Calculated properties

Q: What does DFT (r2SCAN) give for monoclinic NaSrCaSiO4F (space group P21/c, No. 14)?
A: The unit cell volume (36 atoms) is 492.5 Å³ and the volume per atom is 13.68 Å³.

Task: estimate the PET-OMAD-S (machine-learned potential) result for tetragonal Sr2ScTaO6 (space group P4/mmm, No. 123).
Answer: unit cell volume 131.5 Å³ and number of atoms in the cell 10

Q: What does DFT (r2SCAN) give for LiTiGa6 (space group P4/mmm)?
A: The unit cell volume is 123.2 Å³ and the number of atoms in the cell is 8.

Q: What does TM give for tetragonal BeCdGe2P4 (space group I-4, No. 82)?
A: The unit cell volume is 312.2 Å³ and the number of formula units Z is 2.

Q: What does DFT (r2SCAN) give for HoCu4Al8 (space group I4/mmm)?
A: The unit cell volume is 387.4 Å³, the number of atoms in the cell is 26 and the volume per atom is 14.90 Å³.

Task: estimate the DFT-PBEsol result for Heusler Co2FeGe (space group Fm-3m, No. 225).
Answer: unit cell volume (16 atoms) 180.5 Å³

Task: estimate the DFT-PBEsol result for cubic boron arsenide.
Answer: unit cell volume (8 atoms) 108.8 Å³ and volume per atom 13.61 Å³

Q: What does DFT-PBEsol give for monoclinic HfZrTiN3 (space group P2/m, No. 10)?
A: The unit cell volume is 130.1 Å³ and the number of formula units Z is 2.

Task: estimate the hybrid DFT (HSE06) result for monoclinic CrRh3O6 (space group P21/c, No. 14).
Answer: unit cell volume (Z = 4) 408.8 Å³

Q: What does r2SCAN+rVV10 give for orthorhombic BiRuF7 (space group Pnnm, No. 58)?
A: The unit cell volume (36 atoms) is 497.2 Å³ and the volume per atom is 13.81 Å³.

Q: What does optB88-vdW give for hexagonal SbTaBi2I2 (space group P-6m2, No. 187)?
A: The unit cell volume (Z = 1) is 184.7 Å³.

Task: estimate the DFT-PBEsol result for hexagonal Zr3RhZn3Ge2 (space group P-62m, No. 189).
Answer: unit cell volume (Z = 1) 149.8 Å³ and volume per atom 16.65 Å³